{"compound": "tetragonal ScNiC2", "space_group": "P4/nmm", "system": "neutral vacancy on the carbon sublattice, 2c site (0.25, 0.25, 0.65), under C-rich conditions", "method": "r²SCAN", "unrelaxed formation energy [eV]": 1.54, "change of net moment [μB]": 0.0}
{"compound": "orthorhombic Sc7Si2Te2", "space_group": "Imm2", "system": "neutral vacancy on the silicon sublattice, in the silicon-rich limit", "method": "r²SCAN", "unrelaxed formation energy [eV]": 3.38, "change of net moment [μB]": 0.1}